- LiZr [Pm-3m]: DFT-r2SCAN e-ph coupling constant 0.639, electronic mean free path at T = 300 K 2.806 nm